Computed values

rock-salt MgO, +3.38% shear strain between [001] and [110] by GW (G0W0 from PBE) → calculated smallest direct gap 7.010 eV [experimental value: unstrained MgO (rock-salt, Fm-3m): band gap = 7.8 eV (approximate)]